compound & symmetry & functional & result \\
\hline
hexagonal LiNi$_{2}$Tl & #194 & GGA-PBEsol & volume of the conventional unit cell (Z = 2) 113.1 Å³ \\
HfAu2Ga & P4/mmm & r2SCAN meta-GGA & volume of the conventional unit cell (4 atoms) 72.28 Å³; volume per atom 18.07 Å³ \\